Calculated properties

- AcBr3 [P63/m], holes: r2SCAN + SOC Seebeck coefficient S at T = 600 K and doping concentration 1e+18 cm⁻³ 712 μV/K, Seebeck coefficient S at T = 600 K and doping concentration 1e+19 cm⁻³ 513 μV/K, Seebeck coefficient S at T = 600 K and doping concentration 1e+20 cm⁻³ 317 μV/K, Seebeck coefficient S at T = 600 K and doping concentration 1e+21 cm⁻³ 133 μV/K
- cubic antiperovskite Ca₃GeO [Pm3̄m, no. 221], n-type carriers: HSE06 + SOC Seebeck coefficient S at T = 600 K and doping concentration 1e+18 cm⁻³ -404 μV/K, Seebeck coefficient S at T = 600 K and doping concentration 1e+19 cm⁻³ -253 μV/K, Seebeck coefficient S at T = 600 K and doping concentration 1e+20 cm⁻³ -104 μV/K
- Ag2MgGaF7 [Imma], holes: r2SCAN + SOC (remark: The holes are so heavy that they may hop rather than move in bands, which the calculation assumes) Seebeck coefficient S at T = 600 K and doping concentration 1e+18 cm⁻³ 858 μV/K, Seebeck coefficient S at T = 600 K and doping concentration 1e+19 cm⁻³ 659 μV/K, Seebeck coefficient S at T = 600 K and doping concentration 1e+20 cm⁻³ 460 μV/K, Seebeck coefficient S at T = 600 K and doping concentration 1e+21 cm⁻³ 260 μV/K
- Ba8 Bi4 H2 O1 [I4/mmm, no. 139], n-type carriers: r2SCAN + SOC (remark: The undoped crystal's own electrons and holes change the coefficient by 10 μV/K or more up to 10¹⁸ per cm³ at 600 K and up to 10¹⁹ at 900 K, and the second set's often at heavier doping and lower temperature too. Those values, of which some even have their sign reversed, hang on the gap, and on giving electrons and holes the same relaxation time. r2SCAN usually makes a gap too narrow) Seebeck coefficient S at T = 600 K and doping concentration 1e+18 cm⁻³ -235 μV/K, Seebeck coefficient S at T = 600 K and doping concentration 1e+19 cm⁻³ -298 μV/K, Seebeck coefficient S at T = 600 K and doping concentration 1e+20 cm⁻³ -159 μV/K, Seebeck coefficient S at T = 600 K and doping concentration 1e+21 cm⁻³ -76 μV/K
- Cu1 Rh1 S2 [R3̄m, no. 166], valence-band holes: HSE06 + SOC Seebeck coefficient S at T = 600 K and doping concentration 1e+18 cm⁻³ 735 μV/K, Seebeck coefficient S at T = 600 K and doping concentration 1e+19 cm⁻³ 537 μV/K, Seebeck coefficient S at T = 600 K and doping concentration 1e+20 cm⁻³ 339 μV/K, Seebeck coefficient S at T = 600 K and doping concentration 1e+21 cm⁻³ 148 μV/K
- Y₂Zr₂O₇ pyrochlore, n-type carriers: HSE06 + SOC Seebeck coefficient S at T = 600 K and doping concentration 1e+18 cm⁻³ -545 μV/K, Seebeck coefficient S at T = 600 K and doping concentration 1e+19 cm⁻³ -348 μV/K, Seebeck coefficient S at T = 600 K and doping concentration 1e+20 cm⁻³ -165 μV/K, Seebeck coefficient S at T = 600 K and doping concentration 1e+21 cm⁻³ -48 μV/K
- Mo2 Se1 Te3 [P3m1, no. 156], n-type carriers: HSE06 + SOC Seebeck coefficient S at T = 600 K and doping concentration 1e+18 cm⁻³ -642 μV/K, Seebeck coefficient S at T = 600 K and doping concentration 1e+19 cm⁻³ -446 μV/K, Seebeck coefficient S at T = 600 K and doping concentration 1e+20 cm⁻³ -260 μV/K, Seebeck coefficient S at T = 600 K and doping concentration 1e+21 cm⁻³ -104 μV/K
- Cd1 Mg4 Te5 [P3m1, no. 156], valence-band holes: r2SCAN + SOC Seebeck coefficient S at T = 600 K and doping concentration 1e+18 cm⁻³ 467 μV/K, Seebeck coefficient S at T = 600 K and doping concentration 1e+19 cm⁻³ 276 μV/K, Seebeck coefficient S at T = 600 K and doping concentration 1e+20 cm⁻³ 127 μV/K, Seebeck coefficient S at T = 600 K and doping concentration 1e+21 cm⁻³ 54 μV/K